Simulation summary

Q: What does r2SCAN give for Sr2RhPt3Si4 (P-4m2, No. 115)?
A: The compression modulus is 124 GPa.

Q: What does HSE06 give for Zn3SeTe2 (C222, No. 21)?
A: The atomic volume is 24.3 A^3/atom.

Task: estimate the r2SCAN result for Y2Hf2N3 (C2/m, No. 12).
Answer: modulus of elasticity in shear 114 GPa, elastic modulus 278 GPa, Poisson's ratio 0.22, crystallographic density Dx 9.03 g/cc, bulk modulus of elasticity 163 GPa and Ranganathan–Ostoja-Starzewski anisotropy index 0.31

Task: estimate the r2SCAN with HSE06 band edges result for a F_O center in Ti(SeO3)2 (P2_1/c, No. 14) (site 4e, (x, y, z) = (0.1, 0.05, 0.75), μ limit with the lowest defect E_form).
Answer: midgap formation energy 0.13 eV

Task: estimate the r2SCAN result for ordered VRuSb0.5As0.5 (Pm, No. 6).
Answer: electron effective mass along a direction 9° from [101] 0.55 m_e, electron effective mass along a direction 9° from [10−1] 0.58 m_e and electron effective mass along the b axis 0.60 m_e

Task: estimate the r2SCAN+U result for Mg3ZnV8O16 (C2).
Answer: Mg RMS displacement per axis at 298 K 0.070 Å, Zn RMS displacement per axis at 298 K 0.072 Å, V RMS displacement per axis at 298 K 0.062 Å and O RMS displacement per axis at 298 K 0.070 Å

Task: estimate the r2SCAN result for Y2CO (R-3m, No. 166).
Answer: opaque-surface solar absorptance α_sol 70 %, daylight transmission at 10 nm thickness 52 %, hyperbolic spectral bandwidth Δ(ħω) 0.00 eV and avg. Im ε_inter for λ from 800 to 2500 nm 7.8

Q: What does r2SCAN+rVV10 give for KZnPuTe3 (Cmcm, No. 63)?
A: The normalized first moment of the occupied Pu 5f projected density of states about the VBM is -0.86 eV, the tellurium 5s occupation number per atom is 1.7, the normalized first moment of the occupied Te 5s projected density of states about the VBM is -10.91 eV, the tellurium 5p occupation number per atom is 4.7 and the normalized first moment of the occupied Te 5p projected density of states about the VBM is -2.31 eV.

Task: estimate the r2SCAN result for Na3CaTbMo4O16 (P-1).
Answer: compression modulus 51 GPa

Q: What does a test of r2SCAN+U's magnetic order (no splitting calculated) give for CuZnW2O8 (P1) (remark: not an altermagnet)?
A: The HSE06 mean altermagnetic band splitting is 0.000 eV.

Task: estimate the PBEsol result for CoSi2P3 (Imm2).
Answer: modulus of elasticity in shear 43 GPa and elastic modulus 114 GPa

Q: What does r2SCAN+U give for tavorite Li2FeV(PO4)2F2?
A: The energy separation to the next valence band of the same spin is 0.26 eV.